Computed values

HSE gives Zn3SiO5 (space group R3m) a net moment per formula unit of 0.00 μB.
r²SCAN gives Ti4RhGa3 (space group P4/mmm, tetragonal) a net moment per formula unit of 0.50 μB.
B1WC gives NiNa2Mn2O6 (space group R3) (remark: another spin order may be lower) a net moment per formula unit of 2.00 μB.
revPBE gives MoCr3O8 (space group P2/m, monoclinic) (remark: another spin order may be lower) a net moment per formula unit of 7.12 μB.
r²SCAN predicts that Na5Bi2H (space group Amm2, orthorhombic) has a net moment per formula unit of 0.00 μB.
vdW-DF-cx gives YCo3B2 (space group P6/mmm, hexagonal) a net moment per formula unit of 0.00 μB.
r²SCAN gives Sr2La2O5 (space group R-3m, rhombohedral) a net moment per formula unit of 0.00 μB.
r²SCAN gives Ta3Ge2C2 (space group P-3m1, trigonal) a net moment per formula unit of 0.00 μB.
HSE06+D3 predicts that Na2SeS4 (space group C2/c, monoclinic) has a net moment per formula unit of 0.00 μB.
r²SCAN gives Cs2MnF5 (space group P4/mmm) (remark: not the ground state) a net moment per formula unit of 4.0 μB.
rev-vdW-DF2 gives Ta3SeI3Br4 (space group P3m1, trigonal) a net moment per formula unit of 0.00 μB.
PBE+U gives Sr2MgMn2F10 (space group C2/m) a net moment per formula unit of 0.00 μB.
r²SCAN gives EuRhSi3 (space group I4mm, tetragonal) a net moment per formula unit of 0.00 μB.
MS1 predicts that BaAgVTe3 (space group P21/m, monoclinic) has a net moment per formula unit of 2.01 μB.
r²SCAN gives LaSbO (space group C2/m, monoclinic) a net moment per formula unit of 0.00 μB.
HSE predicts that SnGeO4 (space group Cmmm, orthorhombic) has a net moment per formula unit of 0.00 μB.
GGA-PBEsol predicts that Ti2Cu3Si (space group P63/mmc, hexagonal) has a net moment per formula unit of 2.36 μB.
r²SCAN predicts that La7Tl (space group Fm-3m, cubic) has a net moment per formula unit of 0.00 μB.
r²SCAN predicts that Al2B3 (space group R-3m) has a net moment per formula unit of 0.00 μB.
r²SCAN gives RbKNaCuF6 (space group F-43m) (remark: another spin order may be lower) a net moment per formula unit of 2.0 μB.
HSEsol predicts that titanium(III) oxybromide (TiOBr) (space group Pmmn, orthorhombic) (remark: in its own antiferromagnetic order) has a net moment per formula unit of 0.00 μB.
r²SCAN predicts that K4CoSi2O7 (space group P-1, triclinic) (remark: another spin order may be lower) has a net moment per formula unit of 3.00 μB.
GGA-PBE predicts that CuCoS2 (space group P-6m2, hexagonal) (remark: another spin order may be lower) has a net moment per formula unit of 1.8 μB.
r²SCAN gives iron diboride (FeB2) (space group I41/amd, tetragonal) a net moment per formula unit of 2.85 μB.